## orthorhombic Y<sub>4</sub>IrSi<sub>7</sub> in Cmmm, no. 65, close dopant pair
r²SCAN results
remark: doubtful
interaction energy of the pair (negative for attraction): 3.040 eV